DFT results

Q: What does r²SCAN+rVV10 with HSE06 band edges give for trigonal MgBe$_{2}$N$_{2}$(0001) on top of hexagonal ZnO(11$\bar{2}$0)?
A: The valence offset (film less substrate) is 1.60 eV and the conduction offset (film less substrate) is 4.51 eV.

Q: What does LAK give for PtCo$_{2}$CuAl$_{4}$ (space group R$\bar{3}$m) (in the NiCo$_{2}$CuAl$_{4}$ lattice)?
A: The density of states within about 0.2 eV of the Fermi level is 0.247 states/eV per atom.

Q: What does HISS give for MgNi (space group P4/mmm)?
A: The lowest optical phonon at the zone centre (negative if imaginary) is 270.7 cm⁻¹.

Q: What does r²SCAN+rVV10 give for C$_{8}$H$_{24}$N$_{6}$NiO$_{4}$ (space group P$\bar{1}$)?
A: The energy above hull is 228 meV/atom, the cohesive energy is 4.05 eV/atom and the density is 1.61 g/cm³.

Q: What does r²SCAN with HSE06 band edges give for the S$_\text{i}$ defect in KBi$_{2}$CuS$_{4}$ (space group Cmc2$_{1}$) (in the growth environment that most promotes this defect) (remark: further charges may be stable)?
A: The formation energy with Fermi level at valence band top (charge 0) is 1.23 eV and the formation energy with Fermi level at valence band top (charge -2) is 3.78 eV.

Q: What does SevenNet-l3i5 (machine-learned potential) give for HfCuPtPd (space group Pmmm)?
A: The volume is 15.7 Å³ per atom.

Q: What does r2SCAN meta-GGA give for Hf3ZrN2 (space group C2/m)?
A: The elastic constant (C44) is 159 GPa, the elastic constant (C55) is 127 GPa, the elastic constant (C66) is 55.9 GPa, the elastic constant (C15) is 7.8 GPa, the elastic constant (C25) is 34.5 GPa and the elastic constant (C35) is -26.2 GPa.

Q: What does r²SCAN+U give for tetragonal perovskite bismuth cobaltite?
A: The distance to the next valence band of its spin is 0.00 eV.

Q: What does r2SCAN meta-GGA give for Sc$_{8}$CSe$_{3}$S$_{4}$ (space group R$\bar{3}$m)?
A: The mean Bader charge (Sc) is 1.64 e, the mean Bader charge (C) is -2.38 e, the mean Bader charge (Se) is -1.45 e and the mean Bader charge (S) is -1.60 e.

Q: What does HSE06 hybrid DFT give for N on Se's site in HgZnSe2 (space group I-42d) (remark: further charges may be stable)?
A: The transition level above valence band (+1/-1) is 0.14 eV and the transition level below conduction band (+1/-1) is 0.86 eV.

Task: estimate the r2SCAN meta-GGA result for a (100)-oriented surface of FrRb$_{2}$TaTe$_{4}$ (space group I$\bar{4}$2m) (thickness t = 8.7 Å).
Answer: surface electron affinity 3.27 eV

Task: estimate the r²SCAN+rVV10 result for PdPt$_{5}$Te$_{12}$ (space group C2/m).
Answer: electrons per atom (filled shells, Pd 4d) 9.1, band centre from the Fermi level (filled shells, Pd 4d) -4.05 eV, electrons per atom (filled shells, Pt 5d) 8.8, band centre from the Fermi level (filled shells, Pt 5d) -4.37 eV, electrons per atom (filled shells, Te 5s) 1.9 and band centre from the Fermi level (filled shells, Te 5s) -11.92 eV

Task: estimate the r²SCAN+U result for BaMnTeO$_{6}$ (space group P312).
Answer: elastic constant (C11) 215 GPa, elastic constant (C12) 93.9 GPa, elastic constant (C13) 56.1 GPa, elastic constant (C33) 130 GPa, elastic constant (C44) 37.8 GPa and elastic constant (C15) -17.4 GPa

Q: What does HSE06 hybrid DFT give for Na$_{4}$Cd$_{3}$PaO$_{8}$ (space group R$\bar{3}$m)?
A: The computed gap of one spin is 4.11 eV.

Task: estimate the HSE06 hybrid DFT result for Ba5BiPO2 (space group Cm).
Answer: density 5.438 g/cm³, mean distance to the nearest neighbour 2.707 Å, lattice constant a 14.34 Å, lattice constant b 5.486 Å, lattice constant c 7.845 Å and β of the conventional cell 108.4 °

Task: estimate the r²SCAN+rVV10 result for Pmc21 ScAlN2(010) [wurtzite (10-10)] on P-6m2 InSe(0001).
Answer: work of separation 0.575 J/m², shortest distance across 3.09 Å and interface dipole -0.609 eV

Q: What does N12 give for Ba3Mg3Sb2AsH3 (space group R3)?
A: The hole mass (harmonic mean over directions) is 0.566 m_e.

Q: What does r²SCAN+U give for YCr(BO$_{3}$)$_{2}$ (space group R$\bar{3}$) (calculated at 600 K)?
A: The lattice thermal conductivity is 6.0 W/(m K), the isotopically pure lattice thermal conductivity is 6.1 W/(m K), the lattice thermal conductivity in 100 nm grains is 4.5 W/(m K), the lattice thermal diffusivity is 1.7 mm²/s, the isochoric heat capacity is 3.43 MJ/(m³ K) and the heat capacity weighted anharmonic linewidth percent of frequency is 2.4.

Q: What does vdW-DF2 give for γ-H$_{4}$NBr?
A: The bulk modulus is 15 GPa.
In the lab, H4NBr (cubic, Pm-3m) shows a bulk modulus of 17.3 GPa (single crystal, 298 K).

Task: estimate the r2SCAN meta-GGA result for a (001)-oriented surface of MgFeIr$_{4}$Ga$_{2}$ (space group P4/mmm) (top layer half a layer of MgGa, then 2 Ir).
Answer: work function 3.77 eV

Task: estimate the HSE06 hybrid DFT result for V$_\text{La}$–F$_\text{O}$ in hexagonal lanthanum oxide (remark: the host may rearrange around F_O–v_La(+1); F_O–v_La can rearrange into a lower defect; the host may rearrange around v_La(0)).
Answer: binding energy (positive if they attract) (Fermi level at the host's own trapped hole's level) 0.30 eV

Task: estimate the r²SCAN+rVV10 with HSE06 band edges result for S vacancy in Cd4TeSeS2 (space group I-42m) (in the growth that favours it most) (remark: further charges may be stable).
Answer: formation energy with Fermi level in mid gap 0.99 eV

Task: estimate the r²SCAN+rVV10 result for amorphous SiB$_{0.099}$ (density 2.336 g/cm³) (remark: a learned potential made the glass).
Answer: harmonic heat capacity (100 K) 0.299 J/(g K), harmonic heat capacity (150 K) 0.472 J/(g K), harmonic heat capacity (200 K) 0.600 J/(g K), harmonic heat capacity (250 K) 0.688 J/(g K), harmonic heat capacity (300 K) 0.748 J/(g K) and harmonic heat capacity (400 K) 0.821 J/(g K)

Task: estimate the r2SCAN meta-GGA result for Fe$_{3}$Pd$_{8}$ (space group C2/m).
Answer: net moment 1.11 μB per atom